DFT results

Q: What does r2SCAN + spin-orbit coupling give for La2N2S in C2/c, #15 (remark: The undoped crystal's own electrons and holes change the coefficient by 10 μV/K or more up to 10¹⁹ per cm³ at 900 K, and the second set's often at heavier doping and lower temperature too. Those values hang on the gap, and on giving electrons and holes the same relaxation time. r2SCAN usually makes a gap too narrow. HSE06 gives these bands a gap of 1.26 eV)?
A: The Seebeck coefficient S (undoped, DOS scattering, 600 K) is -395 μV K⁻¹ and the Seebeck coefficient S (undoped, DOS scattering, 900 K) is -88 μV K⁻¹.

Q: What does r2SCAN + spin-orbit coupling give for Ta3S2 in Aem2, #39 (remark: The undoped crystal's own electrons and holes change the coefficient by 10 μV/K or more up to 10²⁰ per cm³ at 300 K, up to 10²⁰ at 600 K and up to 10²¹ at 900 K, and the second set's often at heavier doping and lower temperature too. Those values hang on the overlap, and on giving electrons and holes the same relaxation time. r2SCAN can close a real gap. HSE06 gives these bands no gap)?
A: The Seebeck coefficient S (undoped, DOS scattering, 300 K) is -23 μV K⁻¹, the Seebeck coefficient S (undoped, DOS scattering, 600 K) is -23 μV K⁻¹ and the Seebeck coefficient S (undoped, DOS scattering, 900 K) is -13 μV K⁻¹.

Task: estimate the r2SCAN + spin-orbit coupling result for Ga8As7N in F-43m, #216 (remark: The undoped crystal's own electrons and holes change the coefficient by 10 μV/K or more up to 10²⁰ per cm³ at 300 K, up to 10²⁰ at 600 K and up to 10²⁰ at 900 K, and the second set's often at heavier doping and lower temperature too. Those values, of which some even have their sign reversed, hang on the overlap, and on giving electrons and holes the same relaxation time. r2SCAN can close a real gap. HSE06 gives these bands no gap).
Answer: Seebeck coefficient S (undoped, DOS scattering, 300 K) -62 μV K⁻¹, Seebeck coefficient S (undoped, DOS scattering, 600 K) -91 μV K⁻¹ and Seebeck coefficient S (undoped, DOS scattering, 900 K) -90 μV K⁻¹

Q: What does r2SCAN + spin-orbit coupling give for SrAuScTe3 in P21/m (remark: The undoped crystal's own electrons and holes change the coefficient by 10 μV/K or more up to 10¹⁹ per cm³ at 600 K and up to 10¹⁹ at 900 K, and the second set's often at heavier doping and lower temperature too. Those values hang on the gap, and on giving electrons and holes the same relaxation time. r2SCAN usually makes a gap too narrow. HSE06 gives these bands a gap of 0.57 eV)?
A: The Seebeck coefficient S (undoped, DOS scattering, 300 K) is 218 μV K⁻¹, the Seebeck coefficient S (undoped, DOS scattering, 600 K) is 90 μV K⁻¹ and the Seebeck coefficient S (undoped, DOS scattering, 900 K) is 41 μV K⁻¹.